Crystal & Space group & Theory & Result \\
\hline
ordered PdSi0.25Ge0.75 & Pm, No. 6 & MACE-MPA-0 (machine-learned potential) & cell volume V 127.9 Å³; number of atoms in the cell 8 \\
ReNb2WS8 & P-6m2, No. 187 & GFN1-xTB (tight binding) & cell volume V 199.8 Å³; number of atoms in the cell 12 \\
Li6CoCl8 & Fm-3m & r²SCAN+U & cell volume V (60 atoms) 1071 Å³; volume per atom 17.85 Å³ \\
Mg5Sb2Te2 & R-3m, No. 166 & optB86b-vdW & cell volume V (hexagonal axes) 710.4 Å³; number of atoms in the cell 27 \\
GaInPAs & P3m1, No. 156 & SevenNet-0 (machine-learned potential) & cell volume V 99.73 Å³; number of formula units Z 1 \\
filled skutterudite LaRu4As12 & Im-3 & r2SCAN & cell volume V (Z = 2) 623.9 Å³; volume per atom 18.35 Å³ \\
SnPTe3 & P-1 & PBEsol & cell volume V (20 atoms) 584.0 Å³ \\
AlCuLu & P-62m, No. 189 & r2SCAN & cell volume V 160.7 Å³; number of atoms in the cell 9; volume per atom 17.86 Å³ \\
Mo3Ge2 & I4/mcm & r2SCAN & cell volume V 2406 Å³; number of formula units Z 32 \\
tantalum phosphide & I41md, No. 109 & LDA & cell volume V 121.5 Å³; number of atoms in the cell 8 \\
GaRh3Y & Pm-3m, No. 221 & PET-OMAD-S (machine-learned potential) & cell volume V 91.58 Å³; number of formula units Z 1; volume per atom 18.32 Å³ \\
NaOH·2H2O & Cm & r²SCAN+rVV10 & cell volume V 166.5 Å³; number of atoms in the cell 18 \\
indite (iron indium sulfide) & - & PET-OMat-S (machine-learned potential) & cell volume V 1215 Å³; number of formula units Z 8; volume per atom 21.70 Å³ \\
Ag6Cd3As4Se9S3 & R3 & r2SCAN & cell volume V (hexagonal axes) 1953 Å³; number of formula units Z 3 \\
ordered Cd0.5Zn0.5S & P-4m2, No. 115 & Stillinger-Weber (force field) & cell volume V (4 atoms) 88.62 Å³ \\
CuBa2O3 & Immm, No. 71 & r²SCANh & cell volume V (Z = 2) 203.3 Å³ \\
ordered Sn0.25Si0.75O2 & C2, No. 5 & r2SCAN & cell volume V 362.9 Å³; number of atoms in the cell 24 \\
AuAgLi2 & Fm-3m, No. 225 & r2SCAN & cell volume V (16 atoms) 241.6 Å³ \\
γ-molybdenum monocarbide & - & PBEsol & cell volume V 20.31 Å³; number of formula units Z 1; volume per atom 10.16 Å³ \\
titanium trialuminide & Pmmm, No. 47 & rev-vdW-DF2 & cell volume V 64.73 Å³; number of formula units Z 1; volume per atom 16.18 Å³ \\
CdNb2Ti & P42/mmc, No. 131 & r2SCAN & cell volume V 145.3 Å³; number of atoms in the cell 8 \\
K2Cs2OCl2 & I4/mmm, No. 139 & r²SCAN+rVV10 & cell volume V (Z = 2) 448.6 Å³ \\
Zr15GeO32 & P1, No. 1 & r²SCAN0 & cell volume V 527.5 Å³; number of formula units Z 1 \\
B20 FeGe & P213 & PBE0 & cell volume V (Z = 4) 111.0 Å³ \\